1. Ca3Ga2Sn2 (Immm, no. 71): r2SCAN energy of formation -0.68 eV per atom
2. CsMgPuTe3 (Cmcm, no. 63): r2SCAN+rVV10 field gradient Vzz (Cs) 2.30 ×10²¹ V/m², field gradient's asymmetry (Cs) 0.12, quadrupole coupling size (Cs) 0.190 MHz, highest NQR line (Cs) 0.041 MHz, field gradient Vzz (Mg) -0.95 ×10²¹ V/m², field gradient's asymmetry (Mg) 0.00
3. Zn2P2S7 (C2, no. 5), at T = 600 K: r2SCAN median free path (heat carriers) 44 nm, median speed (heat carriers) 2.8 km/s, median lifetime (heat carriers) 14 ps
4. HfOs (Pm-3m): r2SCAN states at the Fermi level per eV per atom of its element (Hf 5d) 0.12, states at the Fermi level per eV per atom of its element (Os 5d) 0.059